Computed values

| formula | space group | case | theory | ω at 50% κ_ph accumulation (100 nm grains) [cm-1] | ω at 90% κ_ph accumulation (100 nm grains) [cm-1] |
|---|---|---|---|---|---|
| CN | #58 | T/K = 300 | r2SCAN | 427 | 739 |
| BiIn2IrO8 | Cmmm | at 600 K | r2SCAN | 83 | 211 |
| ordered BaHf₀.₇₅Ti₀.₂₅O₃ | #38 | T/K = 600 | r2SCAN | 117 | 335 |
| GdGaGe₂O₇ | #14 | T/K = 600 | r2SCAN | 60 | 181 |
| δ1-LiZnPO₄ | - | T/K = 600 | r2SCAN | 58 | 102 |
| TiSn₉O₂₀ | #12 | T/K = 300 | r2SCAN | 117 | 243 |
| ZnGe(PO₄)₂ | #12 | T/K = 300 | r2SCAN | 150 | 353 |
| CaHfN₂ | #166 | T/K = 600 | r2SCAN | 142 | 322 |
| Ca₆HfO₈ | #225 | T/K = 300 | r2SCAN | 91 | 260 |
| Sr3P2 | Ia-3 | at 600 K | r2SCAN+rVV10 | 39 | 84 |
| EuCuTeO₆ | #163 | T/K = 300 | r2SCAN | 83 | 261 |
| SrLa₂SnO₆ | #148 | T/K = 300 | r2SCAN | 59 | 281 |
| LiNiPO₄ | #63 | T/K = 300 | r2SCAN+U | 117 | 245 |
| SrZrSe3 | Pnma | at 600 K | r2SCAN+rVV10 | 55 | 160 |
| MnSnO₄ | #65 | T/K = 300 | r2SCAN+U | 157 | 328 |
| CuIn₂PS₂ | #119 | T/K = 600 | r2SCAN | 46 | 93 |
| YbNbO₄ | #15 | T/K = 600 | r2SCAN | 81 | 408 |
| delafossite SmCuO₂ | - | T/K = 600 | r2SCAN | 58 | 168 |
| NiGaF6 | R-3 | at 300 K | r2SCAN+U | 97 | 285 |
| La₃O₄Br | #63 | T/K = 600 | r2SCAN | 82 | 295 |
| ordered Rb₀.₅K₀.₅CdP | #164 | T/K = 300 | r2SCAN+rVV10 | 64 | 145 |
| Mg₂Pt₃O₈ | #12 | T/K = 600 | r2SCAN | 90 | 191 |
| SrMgSe2 | R-3m | at 300 K | r2SCAN+rVV10 | 87 | 147 |
| BaGdAgS₃ | #63 | T/K = 600 | r2SCAN+rVV10 | 51 | 117 |
| SrPtIrO₆ | #149 | T/K = 300 | r2SCAN | 74 | 193 |
| AgCrZrS4 | Imma | at 600 K | r2SCAN | 46 | 182 |
| Ag2InGaO4 | P-3m1 | at 300 K | r2SCAN | 106 | 230 |
| ordered W₀.₅Mo₀.₅S₂ | #164 | T/K = 600 | r2SCAN+rVV10 | 116 | 167 |
| MnIn(BO₃)₂ | #2 | T/K = 600 | r2SCAN+U | 104 | 298 |
| FeCrIrO₆ | #163 | T/K = 600 | r2SCAN+U | 83 | 225 |
| Cs₂Zn₃S₄ | #72 | T/K = 300 | r2SCAN+rVV10 | 45 | 131 |
| schafarzikite-type MgSb₂O₄ | - | T/K = 300 | r2SCAN | 61 | 337 |